Simulation summary

| compound | space group | case | method | remark | result |
|---|---|---|---|---|---|
| KNbO(P2O7) | P21/c | - | r²SCAN | - | C46 -0.2 GPa |
| Tl₃AsSeS₃ | P6₃, #173 | - | r2SCAN+rVV10 | - | 6s orbital population per Tl atom (occupied states) 1.9; centroid of the occupied Tl 6s PDOS (E_VBM = 0) -3.98 eV; 6p orbital population per Tl atom (occupied states) 1.0; 4s orbital population per As atom (occupied states) 1.4; centroid of the occupied As 4s PDOS (E_VBM = 0) -12.56 eV; 4p orbital population per As atom (occupied states) 2.8 |
| CdMgSe₂ | P-4m2, #115 | substitutional vanadium on the Mg site | r2SCAN+rVV10 with HSE06 band edges | - | (+1/0) charge transition level above the VBM 1.73 eV; (+1/0) charge transition level below the CBM 0.77 eV |
| PbCa₂Br₆ | P-31m, #162 | - | DD-r2SCANH | - | calculated electronic band gap 5.71 eV |
| Nb2FeB2 | P4/mbm | - | PBEsol+DMFT at 600 K with a fixed double counting, paramagnetic | - | DMFT-calculated electronic gap of the paramagnet 0.0 eV; maximum root-mean-square z component of the instantaneous local moment in DMFT 2.21 μ_B; largest long-lived local moment along one axis in paramagnetic DMFT 1.66 μ_B |
| MnGeO₅B | P2₁/c, #14 | - | r2SCAN+U | - | formation enthalpy -2.04 eV atom⁻¹ |
| Pd₆VTiSc₄ | C2/m, #12 | - | r2SCAN+rVV10 | doubtful | formation enthalpy -0.72 eV atom⁻¹ |
| TaAlO₄ | I4₁md, #109 | Al-on-Ta antisite defect | r2SCAN with HSE06 band edges | further charges may be stable | E_ZPL (electron capture, initial charge -1) 2.56 eV; Franck-Condon shift d_FC for capture of an electron by a center of charge -1 1.29 eV; average phonon energy for electron capture in charge state -1 66 meV; Huang–Rhys factor S (lower bound, electron capture, q = -1) 19.6; classical barrier for electron capture by multiphonon emission at a center of charge -1 0.31 eV; peak photon energy emitted if electron capture by the -1 charge state is radiative 1.27 eV |